Computed values

We ran r2SCAN+rVV10 on orthorhombic Ta₂CsS₄ [Pnnm] and found that its g(E_F) is 0.33 per eV per atom.
We ran r²SCAN on LiCu6Al [P-6m2] and found that its g(E_F) is 0.25 per eV per atom.
When orthorhombic Pd₄Ce₂LaSi₄ [Immm] is calculated with r²SCAN, the g(E_F) is 0.72 per eV per atom.
We ran r²SCAN on cubic AgPdYCa [F4̄3m] and found that its g(E_F) is 0.61 per eV per atom.
We ran r²SCAN on tetragonal AlRu₅Hf₂B₂ [P4/mbm] and found that its g(E_F) is 0.55 per eV per atom.
We ran r2SCAN+rVV10 on rhombohedral La₄N₃ [R3̄m] and found that its g(E_F) is 0.35 per eV per atom.
When Ti2Pd3Cu [P4mm] is calculated with r²SCAN, the g(E_F) is 0.36 per eV per atom.
When tetragonal Nb₅Ti₂ [I4/mmm] is calculated with r²SCAN, the g(E_F) is 1.41 per eV per atom.
We ran r²SCAN on tetragonal Pd₃LaB [P4mm] and found that its g(E_F) is 0.19 per eV per atom.
When tetragonal Ir₄VY₂Si₃ [P4̄m2] is calculated with r²SCAN, the g(E_F) is 0.53 per eV per atom.
We ran r²SCAN on triclinic Zn₂Au₃Cu₄ [P1̄] and found that its g(E_F) is 0.27 per eV per atom.
We ran r²SCAN on orthorhombic Cu₂Pt₃Fe [Cmmm] and found that its g(E_F) is 0.37 per eV per atom.
When orthorhombic AlFe₂Sc₆ [Immm] is calculated with r²SCAN, the g(E_F) is 0.77 per eV per atom.
When tetragonal VRh₂Si [I4/mmm] is calculated with r²SCAN, the g(E_F) is 0.61 per eV per atom.
We ran r²SCAN on Y6CP2 [P21/c] and found that its g(E_F) is 0.42 per eV per atom.
When perovskite-type Rh₃NdB is calculated with r²SCAN, the g(E_F) is 0.55 per eV per atom.
We ran r2SCAN+rVV10 on trigonal Ti₃Se₂S₄ [P3m1] and found that its g(E_F) is 0.12 per eV per atom.
We ran r²SCAN on rhombohedral Zn₁₂Ag₅Ca₂ [R3̄m] and found that its g(E_F) is 0.31 per eV per atom.
When LaNi2Rh3 [P6/mmm] is calculated with r²SCAN, the g(E_F) is 0.94 per eV per atom.
When tetragonal Sn₃Pt₄Ca₂Sb [P4̄m2] is calculated with r²SCAN, the g(E_F) is 0.41 per eV per atom.
When monoclinic GaNi₂Se₃ [Cc] is calculated with r²SCAN, the g(E_F) is 0.11 per eV per atom.
When Ti3Rh5 [Pbam] is calculated with r²SCAN, the g(E_F) is 0.49 per eV per atom.
We ran r2SCAN+rVV10 on monoclinic In₅Te₆ [C2/m] and found that its g(E_F) is 0.25 per eV per atom.
We ran r²SCAN on Mg2InSn3 [P4/mmm] and found that its g(E_F) is 0.43 per eV per atom.
When tetragonal Al₂InPt₉ [P4/mmm] is calculated with r²SCAN, the g(E_F) is 0.68 per eV per atom.
When Fe3Ni6Zn [P21/m] is calculated with r²SCAN, the g(E_F) is 0.59 per eV per atom.
When Ba3YAl8 [R3m] is calculated with r²SCAN, the g(E_F) is 0.41 per eV per atom.
When La3Ga2Ge3 [I4cm] is calculated with r²SCAN, the g(E_F) is 0.48 per eV per atom.
We ran r²SCAN on orthorhombic RuMoNb₁₄ [Cmmm] and found that its g(E_F) is 1.02 per eV per atom.
We ran r²SCAN on Zr5SnP2 [I4/mcm] and found that its g(E_F) is 0.80 per eV per atom.
We ran r²SCAN on tetragonal SnCo₂Y₅ [I4/mcm] and found that its g(E_F) is 0.46 per eV per atom.
When hexagonal HfLa₃Sb₅ [P6₃/mcm] is calculated with r2SCAN+rVV10, the g(E_F) is 0.31 per eV per atom.